Calculated properties

Zn6Se5Te (P31m) by r2SCAN → unit cell volume (12 atoms) 283.7 Å³
Ni2SnGe (Pbcm) by r2SCAN → unit cell volume 243.0 Å³, number of formula units Z 4
Al2CTe (R3m) by SevenNet-l3i5 (machine-learned potential) → unit cell volume (hexagonal axes, Z = 3) 222.4 Å³
Ga5AsSb4 (Cm) by HSE06 → unit cell volume 553.2 Å³, number of formula units Z 2, volume per atom 27.66 Å³
NbW4Mo (P3m1) by r²SCAN+rVV10 → unit cell volume (Z = 1) 96.68 Å³, volume per atom 16.11 Å³
wurtzite ZnS (P63mc) by PBEsol → unit cell volume 76.83 Å³, number of formula units Z 2
cubic disilver oxide by PBEsol → unit cell volume 104.0 Å³, number of formula units Z 2, volume per atom 17.34 Å³
VTiCN (P4/nmm) by PBEsol → unit cell volume (8 atoms) 72.35 Å³
trigonal elemental selenium by vdW-DF-cx → unit cell volume (3 atoms) 72.71 Å³
BaSrLaFeO6 (F-43m) by PBEsol (remark: not the ground state) → unit cell volume 567.5 Å³, number of atoms in the cell 40, volume per atom 14.19 Å³
Sr2CaPd4Zn3 (P-4m2) by r2SCAN → unit cell volume 212.5 Å³, number of atoms in the cell 10
tin monocarbide (P63/mmc) by r²SCAN+D3(BJ) → unit cell volume (4 atoms) 91.30 Å³
CaScTiPt2 (I-4m2) by r²SCAN+SOC → unit cell volume (Z = 2) 211.1 Å³
AgAsSe2 (R-3m) by vdW-DF2 → unit cell volume (hexagonal axes, 12 atoms) 296.8 Å³, volume per atom 24.73 Å³
ordered GaAs0.5Sb0.5 (P3m1) by LDA → unit cell volume 99.98 Å³, number of atoms in the cell 4
Pt5Li (P4/mmm) by PBEsol → unit cell volume (6 atoms) 86.76 Å³, volume per atom 14.46 Å³